First-principles data

Crystal & Space group & System & Method & Remark & Result \\
\hline
CaNb2F12 & C2 & electrons & r²SCAN + SOC & The electrons are so heavy that they may hop rather than move in bands, which the calculation assumes & 900 K Seebeck coefficient when doped to 1e+18 carriers per cubic centimeter -888 μV K⁻¹; 900 K Seebeck coefficient when doped to 1e+19 carriers per cubic centimeter -689 μV K⁻¹; 900 K Seebeck coefficient when doped to 1e+20 carriers per cubic centimeter -491 μV K⁻¹; 900 K Seebeck coefficient when doped to 1e+21 carriers per cubic centimeter -292 μV K⁻¹ \\
cubic Zn$_3$N$_2$ & - & holes & HSE06 + SOC & - & 900 K Seebeck coefficient when doped to 1e+18 carriers per cubic centimeter 570 μV K⁻¹; 900 K Seebeck coefficient when doped to 1e+19 carriers per cubic centimeter 566 μV K⁻¹; 900 K Seebeck coefficient when doped to 1e+20 carriers per cubic centimeter 371 μV K⁻¹; 900 K Seebeck coefficient when doped to 1e+21 carriers per cubic centimeter 179 μV K⁻¹ \\
tetragonal cesium tetrachloroplatinate & P4/mmm, tetragonal & electrons & r²SCAN + SOC & - & 900 K Seebeck coefficient when doped to 1e+18 carriers per cubic centimeter -707 μV K⁻¹; 900 K Seebeck coefficient when doped to 1e+19 carriers per cubic centimeter -508 μV K⁻¹; 900 K Seebeck coefficient when doped to 1e+20 carriers per cubic centimeter -310 μV K⁻¹; 900 K Seebeck coefficient when doped to 1e+21 carriers per cubic centimeter -112 μV K⁻¹ \\
KHgF$_3$ & Pm-3m & holes & r²SCAN + SOC & The undoped crystal's own electrons and holes change the coefficient by 10 μV/K or more up to 10¹⁸ per cm³ at 900 K, and the second set's often at heavier doping and lower temperature too. Those values hang on the gap, and on giving electrons and holes the same relaxation time. r2SCAN usually makes a gap too narrow. HSE06 gives these bands a gap of 2.16 eV & 900 K Seebeck coefficient when doped to 1e+18 carriers per cubic centimeter 453 μV K⁻¹; 900 K Seebeck coefficient when doped to 1e+19 carriers per cubic centimeter 566 μV K⁻¹; 900 K Seebeck coefficient when doped to 1e+20 carriers per cubic centimeter 373 μV K⁻¹; 900 K Seebeck coefficient when doped to 1e+21 carriers per cubic centimeter 175 μV K⁻¹ \\
Sr$_2$CaMoO$_6$ & Pmmn & negative charge carriers (e⁻) & r²SCAN + SOC & - & 900 K Seebeck coefficient when doped to 1e+18 carriers per cubic centimeter -774 μV K⁻¹; 900 K Seebeck coefficient when doped to 1e+19 carriers per cubic centimeter -576 μV K⁻¹; 900 K Seebeck coefficient when doped to 1e+20 carriers per cubic centimeter -378 μV K⁻¹; 900 K Seebeck coefficient when doped to 1e+21 carriers per cubic centimeter -189 μV K⁻¹ \\
RhSbAs & P2$_1$/c & holes & HSE06 + SOC & - & 900 K Seebeck coefficient when doped to 1e+18 carriers per cubic centimeter 142 μV K⁻¹; 900 K Seebeck coefficient when doped to 1e+19 carriers per cubic centimeter 377 μV K⁻¹; 900 K Seebeck coefficient when doped to 1e+20 carriers per cubic centimeter 311 μV K⁻¹; 900 K Seebeck coefficient when doped to 1e+21 carriers per cubic centimeter 131 μV K⁻¹ \\
Bi$_3$O$_2$S$_3$ & I4/mmm & negative charge carriers (e⁻) & HSE06 + SOC & - & 900 K Seebeck coefficient when doped to 1e+18 carriers per cubic centimeter -169 μV K⁻¹; 900 K Seebeck coefficient when doped to 1e+19 carriers per cubic centimeter -198 μV K⁻¹; 900 K Seebeck coefficient when doped to 1e+20 carriers per cubic centimeter -145 μV K⁻¹ \\
Ca$_3$TeO$_6$ & P2$_1$/c & negative charge carriers (e⁻) & HSE06 + SOC & - & 900 K Seebeck coefficient when doped to 1e+18 carriers per cubic centimeter -586 μV K⁻¹; 900 K Seebeck coefficient when doped to 1e+19 carriers per cubic centimeter -390 μV K⁻¹; 900 K Seebeck coefficient when doped to 1e+20 carriers per cubic centimeter -211 μV K⁻¹; 900 K Seebeck coefficient when doped to 1e+21 carriers per cubic centimeter -104 μV K⁻¹ \\
TlAlSe$_2$ & I4/mcm & holes & r²SCAN + SOC & The undoped crystal's own electrons and holes change the coefficient by 10 μV/K or more up to 10¹⁸ per cm³ at 600 K and up to 10¹⁹ at 900 K, and the second set's often at heavier doping and lower temperature too. Those values hang on the gap, and on giving electrons and holes the same relaxation time. r2SCAN usually makes a gap too narrow. HSE06 gives these bands a gap of 0.79 eV & 900 K Seebeck coefficient when doped to 1e+18 carriers per cubic centimeter 48 μV K⁻¹; 900 K Seebeck coefficient when doped to 1e+19 carriers per cubic centimeter 404 μV K⁻¹; 900 K Seebeck coefficient when doped to 1e+20 carriers per cubic centimeter 242 μV K⁻¹; 900 K Seebeck coefficient when doped to 1e+21 carriers per cubic centimeter 76 μV K⁻¹ \\
Al$_5$C$_3$N & P6$_3$mc & holes & r²SCAN + SOC & The undoped crystal's own electrons and holes change the coefficient by 10 μV/K or more up to 10¹⁸ per cm³ at 900 K, and the second set's often at heavier doping and lower temperature too. Those values hang on the gap, and on giving electrons and holes the same relaxation time. r2SCAN usually makes a gap too narrow. HSE06 gives these bands a gap of 1.62 eV & 900 K Seebeck coefficient when doped to 1e+18 carriers per cubic centimeter 540 μV K⁻¹; 900 K Seebeck coefficient when doped to 1e+19 carriers per cubic centimeter 552 μV K⁻¹; 900 K Seebeck coefficient when doped to 1e+20 carriers per cubic centimeter 356 μV K⁻¹; 900 K Seebeck coefficient when doped to 1e+21 carriers per cubic centimeter 156 μV K⁻¹ \\
Cs3ZnCl5 & I4/mcm & electrons & HSE06 + SOC & - & 900 K Seebeck coefficient when doped to 1e+18 carriers per cubic centimeter -526 μV K⁻¹; 900 K Seebeck coefficient when doped to 1e+19 carriers per cubic centimeter -330 μV K⁻¹; 900 K Seebeck coefficient when doped to 1e+20 carriers per cubic centimeter -149 μV K⁻¹ \\
ScSiSe$_3$ & R-3 & negative charge carriers (e⁻) & r²SCAN + SOC & - & 900 K Seebeck coefficient when doped to 1e+18 carriers per cubic centimeter -729 μV K⁻¹; 900 K Seebeck coefficient when doped to 1e+19 carriers per cubic centimeter -536 μV K⁻¹; 900 K Seebeck coefficient when doped to 1e+20 carriers per cubic centimeter -338 μV K⁻¹; 900 K Seebeck coefficient when doped to 1e+21 carriers per cubic centimeter -143 μV K⁻¹ \\
Sb$_2$Te$_3$ & C2/m & holes & r²SCAN + SOC & The undoped crystal's own electrons and holes change the coefficient by 10 μV/K or more up to 10¹⁹ per cm³ at 600 K and up to 10²⁰ at 900 K, and the second set's often at heavier doping and lower temperature too. Those values, of which some even have their sign reversed, hang on the gap, and on giving electrons and holes the same relaxation time. r2SCAN usually makes a gap too narrow. HSE06 gives these bands a gap of 0.38 eV & 900 K Seebeck coefficient when doped to 1e+18 carriers per cubic centimeter -36 μV K⁻¹; 900 K Seebeck coefficient when doped to 1e+19 carriers per cubic centimeter 38 μV K⁻¹; 900 K Seebeck coefficient when doped to 1e+20 carriers per cubic centimeter 212 μV K⁻¹; 900 K Seebeck coefficient when doped to 1e+21 carriers per cubic centimeter 97 μV K⁻¹ \\
TaAs & I4$_1$md & negative charge carriers (e⁻) & r²SCAN + SOC & The undoped crystal's own electrons and holes change the coefficient by 10 μV/K or more up to 10²⁰ per cm³ at 300 K, up to 10²⁰ at 600 K and up to 10²¹ at 900 K, and the second set's often at heavier doping and lower temperature too. Those values, of which some even have their sign reversed, hang on the overlap, and on giving electrons and holes the same relaxation time. r2SCAN can close a real gap. HSE06 gives these bands no gap & 900 K Seebeck coefficient when doped to 1e+18 carriers per cubic centimeter -22 μV K⁻¹; 900 K Seebeck coefficient when doped to 1e+19 carriers per cubic centimeter -24 μV K⁻¹; 900 K Seebeck coefficient when doped to 1e+20 carriers per cubic centimeter -47 μV K⁻¹; 900 K Seebeck coefficient when doped to 1e+21 carriers per cubic centimeter -117 μV K⁻¹ \\
CdZnSe2 & P3m1 & holes & HSE06 + SOC & - & 900 K Seebeck coefficient when doped to 1e+18 carriers per cubic centimeter 646 μV K⁻¹; 900 K Seebeck coefficient when doped to 1e+19 carriers per cubic centimeter 449 μV K⁻¹; 900 K Seebeck coefficient when doped to 1e+20 carriers per cubic centimeter 264 μV K⁻¹; 900 K Seebeck coefficient when doped to 1e+21 carriers per cubic centimeter 116 μV K⁻¹ \\